Within SevenNet-l3i5 (machine-learned potential), orthorhombic Fe₃Ni₃AlSb (Amm2) is found to have a volume of the unit cell (Z = 2) of 201.1 Å³ and a volume per atom of 12.57 Å³.
tetragonal BaCaBi (P4/nmm) was studied in HSE06 hybrid DFT, where its volume of the unit cell equals 238.3 Å³ and its number of formula units Z equals 2.
Within SevenNet-l3i5 (machine-learned potential), hexagonal KZnCO₃F (P6̄m2) is found to have a volume of the unit cell (Z = 1) of 91.46 Å³.
cubic ScF₃ was studied in rVV10, where its volume of the unit cell equals 67.04 Å³, its number of formula units Z equals 1 and its volume per atom equals 16.76 Å³.